r²SCAN predicts that As2BeCa (space group I4/mmm, No. 139) has a width of the hyperbolic range of photon energy of 1.66 eV, a chroma C* of 18, a lightness L* of 60, a redness a* of 16, a yellowness b* of 8 and a least plasma energy over polarisations of 0.43 eV.

r²SCAN predicts that Cu5Zn4Ga (space group R-3m) has a width of the hyperbolic range of photon energy of 0.00 eV, a chroma C* of 7, a lightness L* of 77, a redness a* of 7, a yellowness b* of -1 and a least plasma energy over polarisations of 8.98 eV.

r²SCAN predicts that GeInLi2 (space group Fm-3m, No. 225) has a width of the hyperbolic range of photon energy of 0.00 eV, a chroma C* of 1, a lightness L* of 94, a redness a* of -1, a yellowness b* of 1 and a least plasma energy over polarisations of 7.37 eV.

r²SCAN+rVV10 gives TiBF (space group P-3m1) a width of the hyperbolic range of photon energy of 0.73 eV, a chroma C* of 8, a lightness L* of 67, a redness a* of -4, a yellowness b* of -6 and a least plasma energy over polarisations of 0.06 eV.

r²SCAN gives Cl2NPTi2 (space group P-3m1, No. 164) a width of the hyperbolic range of photon energy of 0.45 eV, a chroma C* of 5, a lightness L* of 62, a redness a* of -1, a yellowness b* of 5 and a least plasma energy over polarisations of 0.11 eV.

r²SCAN gives HgPbSr (space group P63/mmc, No. 194) a width of the hyperbolic range of photon energy of 0.00 eV, a chroma C* of 8, a lightness L* of 82, a redness a* of 2, a yellowness b* of 8 and a least plasma energy over polarisations of 1.16 eV.

r²SCAN predicts that Cd3Li2 (space group P4/mbm, No. 127) has a width of the hyperbolic range of photon energy of 0.00 eV, a chroma C* of 1, a lightness L* of 93, a redness a* of 0.00, a yellowness b* of 1 and a least plasma energy over polarisations of 5.75 eV.

r²SCAN gives CCd6Sc2Sn (space group R3m, No. 160) a width of the hyperbolic range of photon energy of 0.00 eV, a chroma C* of 3, a lightness L* of 90, a redness a* of -3, a yellowness b* of 0.00 and a least plasma energy over polarisations of 1.45 eV.

r²SCAN predicts that Mg2RhSi (space group F-43m, No. 216) has a width of the hyperbolic range of photon energy of 0.00 eV, a chroma C* of 7, a lightness L* of 69, a redness a* of -7, a yellowness b* of 2 and a least plasma energy over polarisations of 5.71 eV.

r²SCAN gives InMgY (space group P-62m, No. 189) a width of the hyperbolic range of photon energy of 0.00 eV, a chroma C* of 6, a lightness L* of 82, a redness a* of -4, a yellowness b* of 5 and a least plasma energy over polarisations of 1.31 eV.

r²SCAN predicts that GaLiMg (space group P-3m1, No. 164) has a width of the hyperbolic range of photon energy of 0.00 eV, a chroma C* of 4, a lightness L* of 87, a redness a* of -1, a yellowness b* of -4 and a least plasma energy over polarisations of 3.86 eV.